r2SCAN gives Pt4Cu in R-3m a reflectance at 450 nm of 68 %, a reflectance at 550 nm of 74 %, a reflectance at 633 nm of 75 % and a reflectance at 650 nm of 75 %.
r2SCAN gives AuZn3 in P6_3/mmc a reflectance at 450 nm of 69 %, a reflectance at 550 nm of 61 %, a reflectance at 633 nm of 51 % and a reflectance at 650 nm of 49 %.
r2SCAN gives TiZnGaAl in Pmmm a reflectance at 450 nm of 50 %, a reflectance at 550 nm of 53 %, a reflectance at 633 nm of 49 % and a reflectance at 650 nm of 49 %.
r2SCAN predicts that CsCl-type PdIn has a reflectance at 450 nm of 42 %, a reflectance at 550 nm of 42 %, a reflectance at 633 nm of 48 % and a reflectance at 650 nm of 57 %.
r²SCAN+rVV10 gives BaSr2SbN in P4/mmm a reflectance at 450 nm of 31 %, a reflectance at 550 nm of 30 %, a reflectance at 633 nm of 30 % and a reflectance at 650 nm of 30 %.
r2SCAN predicts that Pd9In2Sn in P4/mmm has a reflectance at 450 nm of 61 %, a reflectance at 550 nm of 65 %, a reflectance at 633 nm of 69 % and a reflectance at 650 nm of 68 %.
r2SCAN gives WNiIr in Imm2 a reflectance at 450 nm of 58 %, a reflectance at 550 nm of 59 %, a reflectance at 633 nm of 61 % and a reflectance at 650 nm of 61 %.
r2SCAN gives Mg2Zr3NiIr2Al in Amm2 a reflectance at 450 nm of 51 %, a reflectance at 550 nm of 57 %, a reflectance at 633 nm of 58 % and a reflectance at 650 nm of 59 %.